Crystal & Space group & Theory & net magnetization [μ_B/atom] \\
\hline
Heusler CuAuZn2 & Fm-3m & r2SCAN & 0.0 \\
BaBeSi & P6_3/mmc & r2SCAN+rVV10 & 0.0 \\
ZnGaON & P3m1 & r2SCAN & 0.0 \\
Ni2CuSb & Fm-3m & r2SCAN & 0.0 \\